DFT results

| crystal | symmetry | case | theory | result |
|---|---|---|---|---|
| CoMn3B2 | Fmm2 | - | DFT (PBEsol) | polycrystalline longitudinal sound velocity 7.968 km s⁻¹; vt (polycrystal) 4.265 km s⁻¹; elastic Debye temperature θD 694.5 K |
| LiH2PO3 | Pna21 | (210) surface, ending in LiH3O2 over O | r2SCAN meta-GGA | occupied surface-state energy referenced to the valence band top 0.31 eV; isotropic surface stress f (tensile positive) -0.1 N/m |
| ZnAl2B6 | P63/mmc | - | DFT (PBEsol) | formation energy from the elements 0.04 eV/atom |
| Ge3Si13 | P1 | conduction-band electrons | HSE06 + spin-orbit coupling | peak relaxation-time-normalized power factor at 300 K 15 ×10¹⁰ W/(m K² s); peak relaxation-time-normalized power factor at 600 K 40 ×10¹⁰ W/(m K² s); peak relaxation-time-normalized power factor at 900 K 69 ×10¹⁰ W/(m K² s) |